Compound; Space group; Case; Method; Calculated E_g^dir [eV]; experimental value
SnO2 (stannic oxide); P6222; at the lattice parameters of TiO2; r²SCANh; 3.800; unstrained SnO2 (rutile, P42/mnm): band gap = 3.59 eV (direct forbidden)
6H-silicon carbide; P63mc; ε_[0001] = +1.5%, uniaxial; PBE0@PBE; 4.773; unstrained SiC (cubic, F-43m): smallest direct gap = 6.0 eV (300 K)